Computed values

Ba4GeTeIBr (space group P2/m) was studied in DFT (r2SCAN), where its unit-cell volume (8 atoms) equals 343.4 Å³. ordered SnSe0.5Te0.5 (space group Pmn2_1) was studied in vdW-DF3-opt1, where its unit-cell volume equals 232.8 Å³ and its number of atoms in the cell equals 8. RbAlTe2O8 (space group P-1) was studied in DFT (r2SCAN), where its unit-cell volume (12 atoms) equals 177.5 Å³ and its volume per atom equals 14.79 Å³. strontium cerium protactinium nitride (Sr2CePaN4) (space group P2/m) was studied in DFT (r2SCAN), where its unit-cell volume (8 atoms) equals 137.6 Å³. Within r²SCAN+U, Cu3Fe2(SeO3)6 (space group P21/c) is found to have a unit-cell volume of 779.5 Å³ and a number of formula units Z of 2. Within DFT (r2SCAN), LuAsO3 (space group Pnma) is found to have a unit-cell volume (Z = 4) of 263.4 Å³. barium calcium rhodium hydride (BaCaRhH5) (space group P4/nmm) was studied in DFT (r2SCAN), where its unit-cell volume (16 atoms) equals 222.7 Å³. Within PBE+D3(BJ), zirconium chloride (ZrCl4) (space group P2/c) is found to have a unit-cell volume of 275.5 Å³ and a number of formula units Z of 2. Within rev-vdW-DF2, ZrGeTe (space group P4/nmm) is found to have a unit-cell volume (Z = 2) of 130.2 Å³ and a volume per atom of 21.70 Å³. sodium mercury oxide (Na2HgO2) (space group I4/mmm) was studied in DFT (r2SCAN), where its unit-cell volume equals 152.3 Å³, its number of atoms in the cell equals 10 and its volume per atom equals 15.23 Å³. Within r²SCAN+D3(BJ), C32H34N2O2Te2 (space group P-1) is found to have a unit-cell volume (72 atoms) of 665.7 Å³. BiRhTe3 (space group Pnma) was studied in DFT-PBE, where its unit-cell volume equals 581.8 Å³, its number of atoms in the cell equals 20 and its volume per atom equals 29.09 Å³. Ti2CTeSe (space group Cmcm) was studied in rev-vdW-DF2, where its unit-cell volume equals 424.7 Å³ and its number of atoms in the cell equals 20. MnFe3Ni intermetallic (space group I4mm) was studied in DFT (r2SCAN), where its unit-cell volume (Z = 2) equals 120.7 Å³. Within PET-OMAD-S (machine-learned potential), iridium germanide (IrGe2) (space group Fm-3m) is found to have a unit-cell volume of 205.0 Å³ and a number of atoms in the cell of 12. CaMgCu4Si2Se6Te2 (space group Cm) was studied in DFT (r2SCAN), where its unit-cell volume equals 760.6 Å³ and its number of formula units Z equals 2. BaRh2P2 (space group I4/mmm) was studied in hybrid DFT (HSE06), where its unit-cell volume equals 194.3 Å³ and its number of formula units Z equals 2. Within r²SCAN+rVV10, lithium indium protactinium selenide (LiIn2PaSe4) (space group P2/m) is found to have a unit-cell volume of 213.4 Å³, a number of atoms in the cell of 8 and a volume per atom of 26.68 Å³. Within DFT (LDA), BaMgPd2Al2 intermetallic (space group P-3m1) is found to have a unit-cell volume of 126.8 Å³ and a number of atoms in the cell of 6. Within SCAN, anatase titanium(IV) oxide (space group I4_1/amd) is found to have a unit-cell volume (12 atoms) of 136.7 Å³. AsSe2 (space group P21) was studied in DFT (r2SCAN), where its unit-cell volume (24 atoms) equals 660.2 Å³. Within DFT (r2SCAN), strontium zinc gallium germanide (SrZn2GaGe) (space group Fmm2) is found to have a unit-cell volume (20 atoms) of 400.9 Å³ and a volume per atom of 20.04 Å³. Within PET-MAD-S 1.6 (machine-learned potential), SrPdSn3 intermetallic (space group Fmm2) is found to have a unit-cell volume (Z = 4) of 529.0 Å³ and a volume per atom of 26.45 Å³. Within vdW-DF3-opt2, LaIn2Al2 intermetallic (space group I4/mmm) is found to have a unit-cell volume (Z = 2) of 242.2 Å³.